Computed values

[r²SCAN] alpha-Ti (No. 194): cell volume = 34.60 Å³, number of atoms in the cell = 2, volume per atom = 17.30 Å³
[r²SCAN] BaLi₂GeS₄ (No. 121): cell volume = 363.8 Å³, number of formula units Z = 2